DFT results

Formula & Space group & Method & Result \\
\hline
trigonal LiNbO$_3$ & - & DFT-PBE & unit cell volume (hexagonal axes, Z = 6) 326.2 Å³ \\
Ga$_3$PAs$_2$ & I$\bar{4}$m2, #119 & MACE-MPA-0 (machine-learned potential) & cell volume (Z = 2) 272.2 Å³; volume per atom 22.68 Å³ \\
In4AlSb4As & Imm2 & DFT-PBEsol & unit cell volume 640.7 Å³; number of formula units Z 2 \\
CsCoCl$_4$ & P$\bar{1}$, #2 & r²SCAN+rVV10 & unit cell volume 303.2 Å³; number of atoms in the cell 12 \\